Within HSE06 with spin–orbit coupling, LiYGa4 (P-6m2) is found to have an undoped Seebeck coefficient at 300 K of -14 μV/K, an undoped Seebeck coefficient at 600 K of -25 μV/K and an undoped Seebeck coefficient at 900 K of -33 μV/K.

Within DFT (r2SCAN), Y₆Zn₅In (Immm) is found to have a density of states at the Fermi level of 0.83 per eV per atom.

HfTi4N5 (I4/m) (spin-orbit: if heavy) was studied in derived from Eliashberg theory (on r2SCAN's linear response, with PBEsol's spin-orbit correction), where its Jd (clean limit) equals 199 MA/cm².

Within hybrid DFT (HSE06), FePtCl₆ (C2/c) is found to have a theoretical Eg (direct) of 2.14 eV and a theoretical band gap including spin-orbit coupling of 2.18 eV.

Within r2SCAN+rVV10, Zr₃S₄Te₂ (P3̄m1) (pressurized to 1.5 GPa) is found to have an electronic density of states near the Fermi level (within about 0.2 eV) of 0.216 states/eV per atom.

Within DFT (r2SCAN), Cs₂SrPuO₄ (P2/m) is found to have an E_hull of 0.0 meV per atom, an atomization energy per atom of 4.80 eV atom⁻¹, a mass per unit volume of 6.86 g/cm^3 and a heat of formation with spin-orbit effects included of -2.594 eV atom⁻¹.

MgGaO(BO3) (Pnma) was studied in hybrid DFT (HSE06), where its theoretical Eg (direct) equals 5.37 eV.

Sb3AsS6 (Cmc21) was studied in r2SCAN+rVV10, where its E_hull equals 102 meV per atom, its atomization energy per atom equals 3.17 eV atom⁻¹, its mass per unit volume equals 3.89 g/cm^3 and its heat of formation with spin-orbit effects included equals -0.174 eV atom⁻¹.